Task: estimate the BLYP result for Cd4As2I3 in Pa-3, cubic.
Answer: cell volume 2569 Å³ and number of formula units Z 8

Task: estimate the PBEsol result for Zn2SnSiP4 in I-4.
Answer: unit cell volume 326.9 Å³ and number of atoms in the cell 16

Task: estimate the r²SCAN result for Ca2NiSi2 in C2/m.
Answer: unit cell volume (20 atoms) 402.2 Å³ and volume per atom 20.11 Å³

Task: estimate the PET-MAD-S 1.6 (machine-learned potential) result for GeS in P63/mmc.
Answer: unit cell volume 80.38 Å³ and number of formula units Z 2